{"compound": "Y2Se2S", "space_group": "Immm", "method": "r2SCAN+rVV10", "B/G ratio": 1.79, "speed of longitudinal sound waves [km s⁻¹]": 4.46, "vt [km s⁻¹]": 2.52, "Debye-averaged speed of sound [km s⁻¹]": 2.80, "Debye characteristic temperature [K]": 277, "minimum lattice thermal conductivity [W/mK]": 0.58}